Computed values

crystal; space group; theory; total spin moment [μB/formula unit]
hexagonal TiTaMn2Ge2; P-62m; r²SCAN; 5.51
orthorhombic SnSe; Pmn2_1; r²SCAN; 0.00